Simulation summary

Q: What does r2SCAN give for TaW (R3)?
A: The cell volume V (hexagonal axes, 24 atoms) is 414.0 Å³.